Within DFT-r2SCAN, scheelite-type LiYbF$_{4}$ is found to have a width of the fully spin-polarized energy window below the VBM of 1.02 eV and an opposite-spin conduction band edge above the CBM of 5.83 eV. 75.8SiO$_{2}$-24.2La$_{2}$O$_{3}$ glass (mol%) was studied in DFT-r2SCAN (remark: a learned potential made the glass), where its static relative permittivity equals 11.900. YIrGe (space group Pnma) was studied in DFT-r2SCAN, where its Y 4d electron count per atom (filled states) equals 2.1, its Y 4d-band center vs. E$_{F}$ (occupied states) equals -2.70 eV, its Ir 5d electron count per atom (filled states) equals 8.0, its Ir 5d-band center vs. E$_{F}$ (occupied states) equals -2.88 eV, its Ge 4s electron count per atom (filled states) equals 1.3 and its Ge 4s-band center vs. E$_{F}$ (occupied states) equals -9.45 eV. Within DFT-r2SCAN, Y$_{2}$RuB$_{6}$ (yttrium ruthenium boride) (space group Pbam) is found to have an unscreened free-carrier plasma energy ħω_p of 1.60 eV, a lowest principal unscreened plasma frequency of 1.23 eV, a lowest plasmon energy of 19.87 eV, an α$_{s}$ (opaque sample) of 54 %, a T$_{vis}$ of a 10 nm film of 23 % and a width of the hyperbolic frequency range of 0.00 eV. Within DFT-r2SCAN, Sr2MnO3Cl (space group P4/nmm) is found to have a net magnetization of 0.57 μ_B/atom. LiHo$_{3}$Ge$_{2}$O$_{8}$F$_{2}$ (space group C2/c) (T/K = 600) was studied in DFT-r2SCAN, where its median mean free path of heat carriers equals 15 nm, its median group velocity of heat-carrying phonons equals 2.8 km/s and its median lifetime of heat-carrying phonons equals 5.3 ps. the Ti-Ir-Ga compound Ti$_{6}$IrGa (space group Pm$\bar{3}$) was studied in DFT-r2SCAN, where its mean combined spin moment of each Ti atom and the polarization it induces equals 0.61 μB. A neutral vacant Cs site ($\mathrm{Va_{Cs}}$) (13-fold site) in ordered Cs$_{1.5}$Na$_{1.5}$As (space group R$\bar{3}$m) (32-atom supercell, referenced to the pure elements) was studied in PET-OMat-S (machine-learned potential), where its formation energy equals 0.79 eV. SbTeAt (space group C2/m) was studied in r2SCAN+rVV10, where its principal component of the electric field gradient at the antimony site equals -14.3 ×10²¹ V/m², its EFG asymmetry parameter η at the Sb site equals 0.11, its magnitude of the Sb quadrupole coupling constant equals 188 MHz, its frequency of the uppermost Sb NQR line equals 56.4 MHz, its principal component of the electric field gradient at the tellurium site equals 21.2 ×10²¹ V/m² and its EFG asymmetry parameter η at the Te site equals 0.54. Within DFT-r2SCAN, Sc$_{6}$FeAs$_{2}$ (scandium iron arsenide) (space group P$\bar{6}$2m) is found to have an Im ε$_{inter}$ at ħω = 0.5 eV of 42, an Im ε$_{inter}$ at ħω = 0.75 eV of 33, an Im ε$_{inter}$ at ħω = 1 eV of 29, an Im ε$_{inter}$ at ħω = 1.25 eV of 26, an Im ε$_{inter}$ at ħω = 1.5 eV of 21 and an Im ε$_{inter}$ at ħω = 2 eV of 14. Ni3Be5 (space group Im-3m) (spin-orbit: if heavy) was studied in linear response in r2SCAN, where its electron-phonon coupling constant λ equals 0.34. Within DFT-HSE06, C$_{10}$H$_{10}$N$_{4}$PtS$_{4}$ (space group P$\bar{1}$) is found to have a computed direct band gap of 0.90 eV, a bandgap calculated with spin–orbit coupling (SOC) of 0.83 eV and a computed lowest direct bandgap including spin-orbit interaction of 0.86 eV. PtAs$_{2}$ (platinum arsenide) (space group C2/c) was studied in DFT-HSE06, where its computed E$_{g}$ (direct) equals 1.459 eV. Within r2SCAN+U, Sr$_{3}$CaV$_{4}$O$_{12}$ (strontium calcium vanadium oxide) (space group P2/m) is found to have a net magnetization of 0.00 μ_B/atom. Within DFT-r2SCAN, fergusonite LuNbO$_{4}$ (space group C2/c) is found to have a bulk elastic modulus of 162 GPa. SmCu2Sn2 (space group P4/nmm) was studied in DFT-r2SCAN, where its V/N equals 20.6 Å³ per atom.